Within r2SCAN+rVV10, cubic Laves phase LaFe2 is found to have a unit cell volume of 423.5 Å³ and a number of formula units Z of 8.
Ag5AsS4 [Cmc21] was studied in MACE-MPA-0 (machine-learned potential), where its unit cell volume equals 876.3 Å³ and its number of formula units Z equals 4.
SnPb4Se5 [R-3m] was studied in MACE-MPA-0 (machine-learned potential), where its unit cell volume (hexagonal axes) equals 890.5 Å³ and its number of atoms in the cell equals 30.
Within r2SCAN meta-GGA, MgAl3SiP5 [P21] is found to have a unit cell volume of 828.0 Å³ and a number of formula units Z of 4.
Within r2SCAN meta-GGA, RhOF [Pmn21] is found to have a unit cell volume of 66.78 Å³, a number of atoms in the cell of 6 and a volume per atom of 11.13 Å³.
Ru4GeSi3 [R3] was studied in DFT (PBEsol), where its unit cell volume (hexagonal axes) equals 316.8 Å³ and its number of atoms in the cell equals 24.
Within HSE06 hybrid DFT, Sr2MgP2 [Ibam] is found to have a unit cell volume (Z = 4) of 530.6 Å³ and a volume per atom of 26.53 Å³.
Within DFT (PBEsol), ZrRuN2 [R-3m] is found to have a unit cell volume (hexagonal axes, 12 atoms) of 124.0 Å³.
Within DFT (PBEsol), InAl3As2P2 [Pmm2] is found to have a unit cell volume of 182.3 Å³, a number of formula units Z of 1 and a volume per atom of 22.79 Å³.
SrPbMgMoO6 [I-4] was studied in DFT (PBE), where its unit cell volume (Z = 2) equals 260.5 Å³ and its volume per atom equals 13.03 Å³.
NbRe3 [P2/m] was studied in DFT (PBEsol), where its unit cell volume equals 60.86 Å³, its number of atoms in the cell equals 4 and its volume per atom equals 15.21 Å³.
LuNiBC [P4/nmm] was studied in MACE-MPA-0 (machine-learned potential), where its unit cell volume equals 90.84 Å³, its number of formula units Z equals 2 and its volume per atom equals 11.36 Å³.
Within r2SCAN meta-GGA, Ti2NbSn [P4/mmm] is found to have a unit cell volume of 72.72 Å³ and a number of formula units Z of 1.
UFeSi [Pnma] was studied in r2SCAN meta-GGA, where its unit cell volume (12 atoms) equals 198.6 Å³.
Sc3Pd2Cu [P4/mmm] was studied in DFT (PBEsol), where its unit cell volume equals 102.8 Å³ and its number of atoms in the cell equals 6.
Within r2SCAN+rVV10, NpOBr2 [Cm] is found to have a unit cell volume (Z = 2) of 188.5 Å³.
KZn4AsP2 [R-3m] was studied in r2SCAN meta-GGA, where its unit cell volume (hexagonal axes) equals 494.2 Å³, its number of formula units Z equals 3 and its volume per atom equals 20.59 Å³.
alpha-tantalum hemicarbide was studied in DFT (PBEsol), where its unit cell volume equals 40.83 Å³, its number of formula units Z equals 1 and its volume per atom equals 13.61 Å³.
LiThRhSn [F-43m] was studied in r2SCAN meta-GGA, where its unit cell volume equals 319.0 Å³ and its number of atoms in the cell equals 16.
Within r2SCAN meta-GGA, β-SbO2 [C2/c] is found to have a unit cell volume (24 atoms) of 307.8 Å³ and a volume per atom of 12.82 Å³.
CaHgP2O7 [P-1] was studied in r2SCAN meta-GGA, where its unit cell volume equals 270.8 Å³, its number of atoms in the cell equals 22 and its volume per atom equals 12.31 Å³.
Within HSE06 hybrid DFT, Ba3Ga2N4 [Pnna] is found to have a unit cell volume (36 atoms) of 652.3 Å³.
CuGeAs2 [I-42d] was studied in SevenNet-0 (machine-learned potential), where its unit cell volume equals 357.8 Å³ and its number of atoms in the cell equals 16.
TaTiO4 [Pmmm] was studied in PET-OMat-S (machine-learned potential), where its unit cell volume (12 atoms) equals 137.6 Å³.
Within r2SCAN meta-GGA, Sn5Si3Ge2 [Cm] is found to have a unit cell volume (20 atoms) of 553.2 Å³.
TaCuSi2 [P4/nmm] was studied in r2SCAN meta-GGA, where its unit cell volume (8 atoms) equals 111.0 Å³.
Within rev-vdW-DF2, Bi4Te5S [Cm] is found to have a unit cell volume of 670.4 Å³, a number of atoms in the cell of 20 and a volume per atom of 33.52 Å³.
Zr2ZnN [P63/mmc] was studied in r2SCAN meta-GGA, where its unit cell volume equals 130.3 Å³, its number of formula units Z equals 2 and its volume per atom equals 16.29 Å³.
Ti3SnO8 [Immm] was studied in r2SCAN meta-GGA, where its unit cell volume (24 atoms) equals 260.1 Å³.
Within r2SCAN meta-GGA, Ba3CuIn [C2/m] is found to have a unit cell volume of 860.1 Å³, a number of atoms in the cell of 20 and a volume per atom of 43.00 Å³.
Within r2SCAN meta-GGA, Mg4VPAs6 [Cm] is found to have a unit cell volume (24 atoms) of 593.1 Å³ and a volume per atom of 24.71 Å³.
Within HSE06 hybrid DFT, Li4ZrS4 [I-42m] is found to have a unit cell volume of 396.4 Å³ and a number of formula units Z of 2.